| Compound | Symmetry | Functional | Result |
|---|---|---|---|
| SnSiC2 | Pmm2, no. 25 | DFT (PBEsol) | unit cell volume 58.93 Å³; number of formula units Z 1 |
| Mg3GaN | Pm-3m, no. 221 | DFT (r2SCAN) | unit cell volume 77.25 Å³; number of atoms in the cell 5; volume per atom 15.45 Å³ |
| Cr2Rh9Pt | P-1, no. 2 | DFT (r2SCAN) | unit cell volume (12 atoms) 165.1 Å³; volume per atom 13.76 Å³ |
| Ti3PtSi4 | Pm | DFT (PBEsol) | unit cell volume 116.3 Å³; number of formula units Z 1; volume per atom 14.53 Å³ |
| Tl4AgInTe4 | I222, no. 23 | r2SCAN+rVV10 | unit cell volume (20 atoms) 692.4 Å³ |
| VIr3 | Pm-3m, no. 221 | DFT (PBEsol) | unit cell volume 54.60 Å³; number of formula units Z 1 |
| FePtCu2 | P4mm | DFT (PBEsol) | unit cell volume (4 atoms) 49.58 Å³ |
| tetragonal TiRh | - | MS2 | unit cell volume (2 atoms) 29.24 Å³ |
| CsK2Cr3Te6 | C2/m, no. 12 | DFT (PBEsol) | unit cell volume (Z = 2) 705.0 Å³ |
| V3O | P4/nmm, no. 129 | DFT (r2SCAN) | unit cell volume (Z = 2) 92.32 Å³ |
| RbAgSiF6 | P312 | DFT (PBEsol) | unit cell volume 156.2 Å³; number of formula units Z 1; volume per atom 17.35 Å³ |
| beta-Si3N4 | P63/m | vdW-DF3-opt2 | unit cell volume (Z = 2) 148.1 Å³ |
| In3GaP3Bi | Pmm2, no. 25 | PET-MAD-S 1.6 (machine-learned potential) | unit cell volume (Z = 1) 213.8 Å³ |
| YPt2Sn | Fm-3m | DFT (PBEsol) | unit cell volume (16 atoms) 304.6 Å³ |
| BaMg3Ge2 | C2/m, no. 12 | DFT (r2SCAN) | unit cell volume 596.4 Å³; number of formula units Z 4; volume per atom 24.85 Å³ |
| titanium oxyfluoride | Amm2, no. 38 | r2SCAN+U | unit cell volume (Z = 6) 363.6 Å³ |
| Rb2AuCl | Cmcm, no. 63 | DFT (PBEsol) | unit cell volume (16 atoms) 566.9 Å³ |
| Sc4S3 | Cmcm | DFT (r2SCAN) | unit cell volume (28 atoms) 516.9 Å³; volume per atom 18.46 Å³ |
| SrO2 | Cmcm | PBE0-1/3 | unit cell volume (12 atoms) 206.6 Å³ |
| rock salt thallium iodide | - | DFT (PBE) | unit cell volume (8 atoms) 361.8 Å³ |
| vanadium disulfide | R-3m, no. 166 | HSE06+D3(BJ) | unit cell volume (hexagonal axes, 9 atoms) 153.8 Å³ |
| CdGaSbTe | Pmn21, no. 31 | r2SCAN+rVV10 | unit cell volume (8 atoms) 250.4 Å³ |
| La3Y5Bi4As2Te2 | Cm, no. 8 | DFT (PBEsol) | unit cell volume 956.2 Å³; number of atoms in the cell 32 |
| HfZrSi2 | P21/c, no. 14 | DFT (PBEsol) | unit cell volume 271.6 Å³; number of formula units Z 4 |
| sudburyite (palladium antimonide) | P63/mmc, no. 194 | WC | unit cell volume (Z = 2) 81.13 Å³ |
| InGa5P6 | P31m, no. 157 | DFT (r2SCAN) | unit cell volume (Z = 1) 253.1 Å³ |
| K4SiS4 | P42/nmc, no. 137 | r2SCAN+rVV10 | unit cell volume (Z = 2) 499.5 Å³ |
| antiperovskite Ca3NSb | - | WC | unit cell volume (5 atoms) 111.4 Å³ |
| Ti6TlPbN | P4mm, no. 99 | DFT-LDA | unit cell volume 138.9 Å³; number of atoms in the cell 9 |
| Zn2Cd2SSeTe2 | Pmm2 | Stillinger-Weber (force field) | unit cell volume 217.5 Å³; number of atoms in the cell 8 |
| zirconium disulfide | Fm-3m, no. 225 | DFT-LDA | unit cell volume 231.7 Å³; number of atoms in the cell 12 |
| Ag2BeSiTe4 | I-4, no. 82 | HSE06+D3 | unit cell volume (Z = 2) 424.3 Å³ |